Calculated properties

HSE gives Ag2CuGeTe4 (I-42m) a mean atomic volume of 29.5 Å^3/atom.
r2SCAN shifted to the HSE06 gap + SOC predicts that Na4PbSi2S6 (C2) has an optical absorption edge at 1 μm⁻¹ (direct transitions only) of 2.93 eV, a theoretical excess of the optical onset over the energy gap of 0.37 eV, an optical absorption edge at 10 μm⁻¹ (direct transitions only) of 3.21 eV, a direct optical absorption coefficient α at λ = 589 nm of 0.00 per μm and a limiting efficiency of a 0.5-micrometre-thick solar cell based on the direct absorption spectrum of 4.6 %.